lonsdaleite (C) (P63/mmc) / GFN1-xTB (tight binding) (remark: without LO-TO splitting) / highest optical phonon frequency at Γ 1330 1/cm; vs expt.: C (diamond, Fd-3m): highest zone-centre phonon 1332 cm⁻¹ (single crystal, T2g, Raman)